Calculated properties

r²SCAN+rVV10 predicts that orthorhombic Bi2MgBaRb2 in #26 has an E_hull of 22 meV/atom, an E_coh per atom of 2.55 eV atom⁻¹, a density ρ of 5.32 g/cm^3 and a SOC-corrected formation energy of -0.738 eV atom⁻¹.

r2SCAN predicts that orthorhombic SnRhCuS4 in #74 has a Fröhlich coupling constant α for holes of 0.416, a polaronic binding energy of a hole of 10 meV, a hole polaron effective mass of 0.85 m0 and an average LO phonon energy of 25 meV.

r²SCAN+rVV10 gives hexagonal Ni3N ((10-10)-plane biaxial strain: +1.2%) a volume per atom of 9.6 A^3/atom.

HSE06 gives tetragonal In2Mn in #123 a formation energy of 0.03 eV atom⁻¹.

r2SCAN predicts that tetragonal GaPt4V5 in #123 has an electron occupation of the 4p subshell per gallium atom of 2.5 and an occupied Ga 4p band center relative to the Fermi level of -3.64 eV.

r²SCAN+rVV10 predicts that amorphous Si90Ba10 oxynitride with 55% N (remark: a learned potential made the glass) has a density ρ of 3.15 g/cm^3.

r2SCAN gives monoclinic Ag2S2O7 in #12 a volume per atom of 13.9 A^3/atom.

PBEsol gives tetragonal SrTeSe2 in #99 a G_VRH of 17.58 GPa, a Hill Young's modulus EH of 46.42 GPa, a C11 of 121.6 GPa, a C12 of 41.85 GPa, a C13 of 6.10 GPa and a C33 of 66.48 GPa.

r2SCAN gives tetragonal CuB2O4 in #122 an average vibrational frequency of the copper atoms of 220 cm^-1, an average vibrational frequency of the boron atoms of 858 cm^-1 and an average vibrational frequency of the oxygen atoms of 610 cm^-1.

r2SCAN predicts that tetragonal CuLaOSe in #129 has a shear modulus of 33.4 GPa, a Young's modulus E of 88.2 GPa, a Poisson's ratio σ of 0.32, a density ρ of 6.81 g/cm^3, a bulk modulus (K) of 80.5 GPa and a universal anisotropy index (5G_V/GR + KV/KR − 6) of 0.95.

WC predicts that Pt2Rh3Au4 in Fmm2 (remark: doubtful: it includes the strain energy of another functional's geometry) has an E_mix (ref. Pt5Au4 and Rh5Au4, both I4/mmm) of 6.301 meV/atom.

HSE06 predicts that tetragonal ordered Cs0.5Na0.5Br in #129 (+1.5% (001) biaxial strain, out-of-plane dimension fixed) has a calculated bandgap energy of 5.04 eV.